We ran mBEEF on MgBeSi2As4 (space group I-4) and found that its electron effective mass is 0.38 m_e.